Calculated properties

We ran DFT-r2SCAN on orthorhombic intermetallic Fe2PtAu3Ir2 (space group Pmmm, #47) (remark: another spin order may be lower) and found that its net magnetic moment is 9.03 μB per formula unit.
When Cu2CrOF4 (space group Cmcm) is calculated with PBE+U (remark: another spin order may be lower), the net magnetic moment is 2.0 μB per formula unit.